{"formula": "In5Ga3As8", "sg": "C2/m", "xc": "r2SCAN+rVV10", "remark": "doubtful", "density of states within about 0.4 eV of the Fermi energy [states/eV per atom]": 0.458}
{"formula": "trigonal Ba1 Li2 Sb2 Sr1", "sg": "P-3m1, trigonal", "xc": "DFT (PBEsol)", "effective mass of electrons [m₀]": 0.35}
{"formula": "triple perovskite Sr3NiTa2O9", "xc": "r2SCAN+U", "distance between the nearest tantalum and oxygen atoms [Å]": 1.91, "distance between the nearest nickel and oxygen atoms [Å]": 2.04, "distance between the nearest strontium and oxygen atoms [Å]": 2.81}
{"formula": "monoclinic Hf3 N6 Nb1 Zr2", "sg": "C2/m, monoclinic", "xc": "DFT (r2SCAN)", "principal component of the electric field gradient at the zirconium site [×10²¹ V/m²]": -1.41, "asymmetry parameter η of the Zr EFG tensor": 0.09, "Zr quadrupolar coupling magnitude [MHz]": 5.98, "max. NQR freq. (Zr) [MHz]": 1.79, "principal component of the electric field gradient at the niobium site [×10²¹ V/m²]": -0.51, "asymmetry parameter η of the Nb EFG tensor": 0.24}